Crystal & Space group & Functional & Remark & Lattice thermal conductivity perpendicular to the c axis at 300 K [W/m-K] \\
\hline
HgCuAgGeSe₄ & I4̄ & r²SCAN & doubtful & 0.823 \\